compound; symmetry; theory; result
WFr2F6; I4/mmm; r2SCAN+U; "cell volume V 405.7 Å³; number of formula units Z 2; volume per atom 22.54 Å³"
V8Mo3Nb; P-4m2; DFT (PBEsol); cell volume (Z = 1) 169.0 Å³
CaPtWO6; P312; PET-OMAD-S (machine-learned potential); volume of the conventional unit cell (9 atoms) 116.2 Å³
Ni2HgS2; I4/mmm; DFT (PBE); "unit-cell volume 230.4 Å³; number of atoms in the cell 10"
DyPt2ZnSi; P4/nmm; DFT (PBE); "volume of the unit cell 179.1 Å³; number of formula units Z 2"
RuW; Amm2; DFT (PBEsol); "unit cell volume (12 atoms) 175.2 Å³; volume per atom 14.60 Å³"
Pd2Co7Y3; R-3m; SevenNet-0 (machine-learned potential); "cell volume V (hexagonal axes) 540.0 Å³; number of formula units Z 3"
SnMgPAs; Cc; DFT (r2SCAN); "cell volume 420.7 Å³; number of atoms in the cell 16"
In5CoY; P4/mmm; DFT (LDA); "unit cell volume 145.3 Å³; number of atoms in the cell 7; volume per atom 20.76 Å³"
ThLiNS; R-3m; DFT (PBEsol); "volume of the conventional unit cell (hexagonal axes) 417.2 Å³; number of atoms in the cell 24"
Co8RhPt; P4/m; SevenNet-l3i5 (machine-learned potential); "volume of the unit cell 116.2 Å³; number of atoms in the cell 10"
Co2FePtNi2; P4mm; DFT (PBEsol); "unit cell volume (Z = 1) 68.93 Å³; volume per atom 11.49 Å³"
Al3Cr; I4/mmm; PET-OMat-S (machine-learned potential); unit cell volume (8 atoms) 115.9 Å³
PbCu2Cl6; R3; r2SCAN+D3(BJ); unit cell volume (hexagonal axes, Z = 3) 659.3 Å³
gamma-molybdenum monocarbide; P-6m2; DFT (PBEsol); "volume of the conventional unit cell 20.31 Å³; number of atoms in the cell 2"
Al2Ru5Ta2Ti; P4/mmm; r2SCAN+SOC; "unit cell volume 145.6 Å³; number of formula units Z 1; volume per atom 14.56 Å³"